DFT results

Mo2RhCo (space group P4/mmm) by MACE-MPA-0 (machine-learned potential) → volume of the conventional unit cell 55.55 Å³, number of atoms in the cell 4, volume per atom 13.89 Å³
Li3H2F (space group P-3m1) by DFT-r2SCAN → unit cell volume 48.24 Å³, number of atoms in the cell 6